rhombohedral O8 Pd3 Sr2 in R3̄m, #166, mobile holes (h⁺) by HSE06 with spin–orbit coupling -> S (300 K, doping 1e+18 cm⁻³) 642 μV/K, S (300 K, doping 1e+19 cm⁻³) 444 μV/K, S (300 K, doping 1e+20 cm⁻³) 250 μV/K, S (300 K, doping 1e+21 cm⁻³) 86 μV/K
hexagonal Sb3 Sn1 Zr5 in P6₃/mcm, #193 by r²SCAN -> resistivity × MFP, worst axis 23.3 ×10⁻¹⁶ Ω m²
Sc2Ag3Zn4 in P-3m1 by r²SCAN -> lightness in the CIE L*a*b* color space 78, color coordinate a* -1, b* coordinate in CIELAB colour space 10, C* value in CIELAB color space 10
YRhSn in P-62m by r²SCAN -> Re εr at 633 nm wavelength 9.8, imaginary relative permittivity (2nk) at 633 nm 16
Ni₂.₂₅Co₀.₇₅B in Pnma, #62, randomly substituted solid solution by r²SCAN -> volume 9.2 Å3/atom
RhSbS in P213 by r²SCAN -> lowest optical-branch frequency at the BZ center (negative for an imaginary mode) 112.3 1/cm, average κL at room temperature 19.59 W/(m K), κl,avg (300 K, no isotope scattering) 19.81 W/(m K)
trigonal Eu1 O6 Sn1 Te1 in P312, #149 by r²SCAN -> plasma frequency 0.78 eV, vF,rms 0.91 ×10⁵ m/s, product of resistivity and mean free path 133 ×10⁻¹⁶ Ω m², minimum plasma frequency 0.66 eV, maximum plasma frequency 0.83 eV, electrical resistivity times electron mean free path (ρ·λ) for transport along the best axis 123 ×10⁻¹⁶ Ω m²
orthorhombic Mg1 Ni1 Tb1 in Cmcm, #63 by r²SCAN -> single-axis rms displacement u_rms (Tb, 0 K) 0.036 Å, single-axis rms displacement u_rms (Mg, 0 K) 0.065 Å, single-axis rms displacement u_rms (Ni, 0 K) 0.049 Å